DFT results

r2SCAN predicts that the 99Ru Mössbauer spectrum of pyrochlore O7Ru2Tm2 has a chemical isomer shift of Ru relative to ruthenium metal of -0.23 mm/s, a quadrupole coupling eQV_zz at the Ru site of -1.14 mm/s, a principal component of the electric field gradient at the ruthenium site of -14.8 ×10²¹ V/m² and a ηQ(Ru) of 0.05.
r²SCAN+rVV10 predicts that YI3(0001) covered by tetragonal ZrO2(101) has an ideal work of separation (W_sep) of 0.320 J m⁻², a minimum interfacial distance of 3.16 Å and an interface dipole potential of 0.466 eV.
r²SCAN+U gives BiFe2InO6 (space group No. 146) an incompressibility of 157 GPa.
PBEsol gives Pd_Nb in ferroelectric LiNbO3 (site fraction 1/8) a substitutional energy of 10.1 eV.